Simulation summary

compound; space group; theory; remark; result
Hf3ZrNi4Ge4; Pm, no. 6; DFT (PBEsol); -; "cell volume V 179.6 Å³; number of atoms in the cell 12; volume per atom 14.97 Å³"
Mn2FeTe3; R-3c, no. 167; DFT (PBEsol); doubtful; unit cell volume (hexagonal axes, 36 atoms) 683.3 Å³
Ca2LaAgSe4; Cmmm; PET-OMAD-S (machine-learned potential); -; volume of the conventional unit cell (Z = 2) 405.9 Å³
ordered Mg0.5Zn0.5S; P-4m2, no. 115; vdW-DF3-opt2; -; volume of the unit cell (4 atoms) 84.39 Å³
VTiC2; P4/mmm, no. 123; DFT (LDA); -; "unit cell volume 36.40 Å³; number of atoms in the cell 4; volume per atom 9.100 Å³"
Fe2Se3; R-3, no. 148; DFT (PBEsol); -; "conventional cell volume (hexagonal axes, Z = 6) 481.5 Å³; volume per atom 16.05 Å³"
MoS2; Cm, no. 8; DFT (LDA); -; conventional cell volume (Z = 2) 101.0 Å³
Sc2MgN; P63/mmc, no. 194; DFT (r2SCAN); -; unit-cell volume (Z = 2) 142.6 Å³
O'3-NaNiO2; C2/m; MACE-MPA-0 (machine-learned potential); -; volume of the conventional unit cell (Z = 2) 82.23 Å³
CuCNTe; P63mc, no. 186; DFT (PBEsol); -; unit cell volume (8 atoms) 182.6 Å³
Nb2CrN3; I4/mmm, no. 139; PET-OMat-S (machine-learned potential); -; "volume of the conventional unit cell 125.6 Å³; number of atoms in the cell 12"
Bi3AlO; Pm-3m, no. 221; AM05; -; "unit cell volume 117.1 Å³; number of formula units Z 1"
RbCuPu2S4; Cmcm; DFT (r2SCAN); -; "volume of the conventional unit cell 787.2 Å³; number of formula units Z 4"
AgAlP2S6; C2, no. 5; r²SCAN+rVV10; -; "cell volume V 405.4 Å³; number of atoms in the cell 20; volume per atom 20.27 Å³"
GeSi5N8; I-4; DFT (LDA); -; "conventional cell volume 272.5 Å³; number of formula units Z 2"
Hg2Zn5S5Se2; R3m; DFT (PBEsol); -; "unit-cell volume (hexagonal axes) 916.4 Å³; number of atoms in the cell 42"
Cd3Zn4S7; R3m; r²SCAN+rVV10; -; unit cell volume (hexagonal axes, Z = 3) 909.8 Å³
NiCuGa; Amm2; OFR2; -; cell volume (12 atoms) 165.3 Å³
ErCoSi; Pnma; DFT (r2SCAN); -; "volume of the conventional unit cell 194.4 Å³; number of atoms in the cell 12; volume per atom 16.20 Å³"
Sr2Pd2Ag; P4/mbm, no. 127; DFT (PBEsol); -; "volume of the conventional unit cell 236.6 Å³; number of formula units Z 2"
CaTm3Mn4Si4; P4mm, no. 99; DFT (r2SCAN); -; "unit cell volume (12 atoms) 227.0 Å³; volume per atom 18.92 Å³"
CsRb4F5; C2/m, no. 12; DFT (r2SCAN); -; "unit cell volume 466.1 Å³; number of formula units Z 2; volume per atom 23.31 Å³"
Cs4KRb3Hg4Te4; P222, no. 16; MACE-MPA-0 (machine-learned potential); -; "volume of the unit cell 685.1 Å³; number of formula units Z 1"
W2Mo3Ni; Pmmm, no. 47; DFT (r2SCAN); -; "cell volume 91.08 Å³; number of formula units Z 1"